r2SCAN meta-GGA predicts that CsRbF3 in Cm has an a-axis electron effective mass of 3.9 m_e and a conduction-band effective mass along b of 11 m_e.

HSE06 hybrid DFT gives Rb2ThPuS4 in P2/m a calculated band-gap energy of 0.00 eV.

optB88-vdW gives half-Heusler zirconium nickel tin in F-43m a formation energy per atom of -0.71 eV atom⁻¹.

r2SCAN meta-GGA predicts that Sc6SiTe3Se2 in C2/m has a C46 of 15.6 GPa.

As measured, K2PdO2 (Immm) has a density of 4.44 g/cm³ (X-ray density, X-ray diffraction). r2SCAN meta-GGA predicts that K2PdO2 in Immm has a calculated density of 4.47 g/cm³, an energy relative to the most stable decomposition products of -74 meV per atom and a cohesion energy of 3.48 eV atom⁻¹.

r2SCAN+SOC predicts that holes in the valence band of ordered AgAlTe1.5Se0.5 in C2 has a peak relaxation-time-normalized power factor at 300 K of 8.5 ×10¹⁰ W/(m K² s), a peak relaxation-time-normalized power factor at 600 K of 23 ×10¹⁰ W/(m K² s) and a peak relaxation-time-normalized power factor at 900 K of 33 ×10¹⁰ W/(m K² s).

r2SCAN meta-GGA gives Ga2AlBAs4 in P3m1 (on the lattice of Ga2AlBP4) a lowest optical-branch frequency at the BZ center (negative for an imaginary mode) of 41.47 cm⁻¹.

DFT (PBEsol) predicts that YNbSe4 in C2/c ((010) biaxial strain, ε = +1%) has a calculated band-gap energy of 0.00 eV.

r2SCAN+rVV10 predicts that P-3m1 BaMg2As2(10-11) on Pnma ScAlO3(001) has an ideal work of separation (W_sep) of 1.07 J/m^2, a shortest distance across the interface of 1.97 angstrom and an interface dipole potential of -0.60 eV.

r2SCAN meta-GGA gives amorphous Si52Y19Ti15Al14 oxide (remark: a learned potential made the glass) a zero-frequency dielectric constant of 8.616.

r2SCAN meta-GGA predicts that Ca4Ru6O19 in I23 has a frequency of the highest phonon mode of 730 cm⁻¹, an arithmetic mean of the phonon frequencies of 358 cm⁻¹, a first-moment Debye temperature of 687 K, a largest frequency gap in the phonon band structure of 18 cm⁻¹, a vibrational zero-point energy of 66.6 meV per atom and a cv at 298 K of 0.516 kJ/(kg K).

r2SCAN meta-GGA predicts that Mg2Rh3Sn in P-3m1 has a shear modulus of elasticity of 85.3 GPa, a modulus of elasticity in tension of 216 GPa, a Poisson's coefficient ν of 0.27, a calculated density of 8.65 g/cm³, a modulus of hydrostatic compression of 154 GPa and an elastic anisotropy (universal index) of 0.09.

r2SCAN meta-GGA predicts that MgNi3N in Pm-3m has a spectral position of the reflectivity minimum of 520 nm and a dip reflectivity R_dip of 36 %.

r2SCAN meta-GGA predicts that Sr2Pt3CuZn4 in P-4m2 has a shortest Cu–Zn distance of 2.51 angstrom, a shortest Pt–Zn distance of 2.51 angstrom and a shortest Sr–Pt distance of 3.27 angstrom.

rVV10 gives Sr2MnO2Cl2 in I4/mmm a formation energy per atom of -2.47 eV atom⁻¹.

r2SCAN meta-GGA predicts that Nb5Ir in Cmmm has a Nb 4d orbital occupancy per atom of 4.2, a normalized first moment of the occupied Nb 4d projected density of states about EF of -2.05 eV, an Ir 5d orbital occupancy per atom of 7.8 and a normalized first moment of the occupied Ir 5d projected density of states about EF of -3.61 eV.